Calculations on C22H22Cl2CuN2O8S2 (P-1) with r²SCAN+rVV10 yield a net magnetic moment μ of 0.02 μB/atom.
With r²SCAN+SOC, we obtain for RbNaGa2H8 (R-3) a valence-band spin splitting of 0.00 meV, a linear spin-splitting coefficient for holes of 0.00 eV Å, an energy separation of the spin-split conduction bands of 0.00 meV and a conduction-band spin-splitting coefficient α of 0.00 eV Å.
With r2SCAN, we obtain for ordered Sr1.5Ca0.5Zn (P4mm) an atomization energy per atom of 1.87 eV atom⁻¹ and a theoretical density of 3.39 g/cc.
With HSE06, we obtain for SrNiF4 (I4/mcm) a theoretical electronic band gap of 4.94 eV.